{"compound": "MoO3", "space_group": "Pc", "method": "r²SCAN+rVV10 and r²SCAN", "remark": "signs depend on the cell's orientation", "piezoelectric strain coefficient (d31) [pC/N]": -76.1, "piezoelectric strain coefficient (d32) [pC/N]": 34.6, "piezoelectric strain coefficient (d33) [pC/N]": 54.6, "piezoelectric strain coefficient (d35) [pC/N]": 5.8}
{"compound": "amorphous Sn55Ga29Al16 oxide", "method": "r²SCAN+rVV10", "remark": "a learned potential made the glass", "density [g/cm³]": 5.81}
{"compound": "NiSrF5", "space_group": "P212121", "method": "r²SCAN+U", "mean Bader basin volume (Sr) [Å³]": 16.5, "mean Bader basin volume (Ni) [Å³]": 7.0, "mean Bader basin volume (F) [Å³]": 12.8}
{"compound": "Ba2GeSi3O10", "space_group": "P21", "method": "DFT-r2SCAN", "calculated band gap [eV]": 5.0}
{"compound": "Be2ZnSe3", "space_group": "Cc", "system": "evaluated at temperature T = 300 K", "method": "DFT-r2SCAN", "median free path (heat carriers) [nm]": 200, "median speed (heat carriers) [km/s]": 2.8, "median lifetime (heat carriers) [ps]": 69}
{"compound": "Cu4TlSe3", "space_group": "P4/mmm", "method": "DFT-r2SCAN", "reflectance (450 nm) [%]": 34, "reflectance (550 nm) [%]": 30, "reflectance (633 nm) [%]": 34, "reflectance (650 nm) [%]": 34}
{"compound": "SiTe2(01-11) (P-3m1)/BaO2(001) (I4/mmm)", "method": "r²SCAN+rVV10", "remark": "this method failed a lab check: work of separation", "work of separation [J/m²]": 0.33}
{"compound": "Ca3Ge2P4", "space_group": "P21/c", "method": "HSE06 + SOC", "undoped Seebeck coefficient (900 K) [μV/K]": -181}
{"compound": "U3CdTl4O12", "space_group": "Im-3m", "method": "r²SCAN shifted to the HSE06 gap", "onset of direct absorption at 10 per μm [eV]": 3.61, "direct absorption at 589 nm [per μm]": 0.00, "efficiency of an ideal solar cell 0.5 μm thick by direct absorption [%]": 1.9}
{"compound": "Al(100) (Fm-3m)/AlGaN2(010) (Pmc21) [wurtzite (10-10)], lattice match 4", "method": "r²SCAN+rVV10", "remark": "this method failed a lab check: work of separation", "work of separation [J/m²]": 2.16}
{"compound": "Zn5Mg", "space_group": "P-6m2", "method": "DFT-PBEsol", "resistivity times mean free path, ρλ (along c) [10⁻¹⁶ Ω m²]": 10.57}
{"compound": "Cs2N3I", "space_group": "P4/mbm", "method": "rMS-RPBEl", "mean electron effective mass [m_e]": 0.77}